Simulation summary

Calculations on cubic dimagnesium stannide with PET-OMat-S (machine-learned potential) yield a unit cell volume of 315.1 Å³, a number of atoms in the cell of 12 and a volume per atom of 26.26 Å³.

Calculations on NbTaK₂O₆ [Cm] with DFT-r2SCAN yield a unit cell volume of 257.0 Å³, a number of atoms in the cell of 20 and a volume per atom of 12.85 Å³.

Calculations on rutile germanium(IV) oxide with PET-OMat-S+D3(BJ) (machine-learned potential) yield a unit cell volume of 57.54 Å³ and a number of atoms in the cell of 6.

With BEEF-vdW, we obtain for Sn₃Pb₇ [C2/m] a unit cell volume of 638.8 Å³, a number of formula units Z of 2 and a volume per atom of 31.94 Å³.

Calculations on boron monosulfide [P3̄m1] with PBEsol+D3(BJ) yield a unit cell volume of 52.38 Å³ and a number of atoms in the cell of 4.

Calculations on hexagonal lanthanum sesquioxide [P3̄m1] with DFT-PBE yield a unit cell volume of 83.21 Å³, a number of atoms in the cell of 5 and a volume per atom of 16.64 Å³.

With DFT-PBEsol, we obtain for Pb3Ta2O8 [C2] a unit cell volume (Z = 2) of 388.8 Å³.

With DFT-r2SCAN, we obtain for RbLiN₂O₆ [C2] a unit cell volume (20 atoms) of 290.6 Å³.

With DFT-r2SCAN, we obtain for tantalum monophosphide [P6̄m2] a unit cell volume (2 atoms) of 31.56 Å³.

Calculations on PtSi₂ [Pnnm] with TM yield a unit cell volume (Z = 2) of 93.49 Å³ and a volume per atom of 15.58 Å³.

With DFT-PBEsol, we obtain for AlIn₃N₂As₂ [Cm] a unit cell volume (16 atoms) of 311.6 Å³ and a volume per atom of 19.48 Å³.

With MACE-MPA-0 (machine-learned potential), we obtain for Al₃Pt₂Pd₂Ge [P1] a unit cell volume (Z = 1) of 118.6 Å³.